Calculated properties

With r2SCAN, we obtain for monoclinic InMg$_8$Rh$_2$ in C2/m a nearest neighbours (Mg–Rh) of 2.57 Å and a nearest neighbours (Mg–In) of 2.98 Å.

With r2SCAN, we obtain for SrLaSi2 in Amm2 a formation energy of -0.64 eV/atom.

With HSEsol, we obtain for a neutral vacant carbon site (next to 2 Nb, 1 Ti and 3 W) in monoclinic C$_2$Nb$_2$TiW in Pm (24-atom cell) a density of states within about 0.4 eV of the Fermi level of 0.423 states/eV per atom.

With r2SCAN, we obtain for cubic GaIn$_3$O$_6$ in Ia$\bar{3}$ a field gradient Vzz (In) of 9.51 ×10²¹ V/m², a field gradient's asymmetry (In) of 0.48, a quadrupole coupling size (In) of 178 MHz, a highest NQR line (In) of 29.0 MHz, a field gradient Vzz (Ga) of 3.30 ×10²¹ V/m² and a field gradient's asymmetry (Ga) of 0.00.